First-principles data

According to r2SCAN+rVV10, amorphous (Ta2O5)0.59(La2O3)0.41 (remark: a learned potential made the glass; this method failed its lab check; its conductivities tend to be low) has an Allen-Feldman thermal conductivity at 600 K of 0.787 W m⁻¹ K⁻¹.
According to r2SCAN+U, orthorhombic NdFeO3 (remark: 4f levels left out) has a computed min. direct gap of 2.69 eV. In the lab, it shows an optical gap of 2.06 eV (orthorhombic).
At the DFT-r2SCAN level, hexagonal Co6 Ge6 U1 [P6/mmm] shows an electric field gradient (EFG) Vzz at cobalt nuclei of -1.81 ×10²¹ V/m², an EFG asymmetry (Co) of 0.43, a size of the Co NMR quadrupolar coupling CQ of 18.4 MHz and a highest Co NQR frequency of 3.87 MHz.
At the DFT-r2SCAN level, hexagonal Al10 Mn3 [P6_3/mmc] shows a computed electronic band gap of 0.00 eV.
At the DFT-r2SCAN level, cubic Co5 Nb1 [F-43m] shows a Nb 4d projected DOS at the Fermi level (states/eV per Nb atom) of 0.60 and a Co 3d projected DOS at the Fermi level (states/eV per Co atom) of 0.91.
At the r2SCAN+rVV10 level, monoclinic Sn1 Te5 [C2/m] shows a real part of the dielectric constant at a wavelength of 633 nm of 16 and an ε″(633 nm) of 28.
At the DFT-HSE06 level, RePd2 [Cmcm] (remark: without LO-TO splitting) shows a top zone-centre optical mode of 249 cm^-1.
At the HSE06+D3(BJ) level, triclinic C6H4ClNO2 [P1] (at 6 GPa) shows a computed electronic band gap of 3.91 eV.
At the r2SCAN+rVV10 level, orthorhombic FrCdCmSe3 [Cmcm] shows an occupied Se 4p band center relative to the valence band maximum of -1.58 eV.
At the r2SCAN+rVV10 level, tetragonal C16H4AgCl4N8 [I4_1/a] shows a ħω_p (intraband, unscreened) of 0.86 eV, a smallest principal value of unscreened ħω_p of 0.37 eV, a lowest-energy plasmon of 0.55 eV, an interband transition threshold of 0.58 eV, a width of the transparency window above the plasmon of 0.03 eV and a solar absorptivity of the opaque material of 82 %.
According to DFT-r2SCAN, TaAgAu4 [P4/mmm] has a Ta 5d projected DOS at the Fermi level (states/eV per Ta atom) of 1.07, an Ag 4d projected DOS at the Fermi level (states/eV per Ag atom) of 0.040 and an Au 5d projected DOS at the Fermi level (states/eV per Au atom) of 0.11.
At the LDA+SOC level, trigonal C6 Hf1 Nb7 Si2 [P3m1] shows a near-Fermi-level density of states (DOS, window half-width ≈ 0.4 eV) of 0.405 states/eV per atom.